Computed values

Task: estimate the revPBE result for demicheleite-(Br) (bismuth sulfide bromide) [Pnma] (remark: it relaxed far from the starting structure).
Answer: volume of the conventional unit cell 493.0 Å³ and number of atoms in the cell 12

Task: estimate the r2SCAN meta-GGA result for Na<sub>4</sub>MgCr<sub>3</sub>O<sub>12</sub> [Ia-3].
Answer: volume of the conventional unit cell 1974 Å³, number of atoms in the cell 160 and volume per atom 12.34 Å³

Task: estimate the SevenNet-0 (machine-learned potential) result for Ba<sub>2</sub>CaZn<sub>11</sub> [Immm].
Answer: volume of the conventional unit cell 620.8 Å³ and number of atoms in the cell 28

Q: What does r2SCAN meta-GGA give for IrCu [P4/nmm]?
A: The volume of the conventional unit cell (4 atoms) is 51.85 Å³.

Q: What does r²SCAN+rVV10 give for Sc<sub>5</sub>Ga<sub>2</sub>Sb [Cmcm]?
A: The volume of the conventional unit cell (Z = 4) is 685.4 Å³.

Task: estimate the DFT-LDA result for Cr<sub>2</sub>SbTe<sub>6</sub> [P-31m].
Answer: volume of the conventional unit cell (9 atoms) 230.8 Å³

Q: What does r2SCAN meta-GGA give for LaYAl<sub>2</sub>O<sub>6</sub> [I-42m]?
A: The volume of the conventional unit cell is 210.2 Å³, the number of formula units Z is 2 and the volume per atom is 10.51 Å³.

Q: What does BEEF-vdW give for ZnSeO3 [Pbca]?
A: The volume of the conventional unit cell (40 atoms) is 586.4 Å³.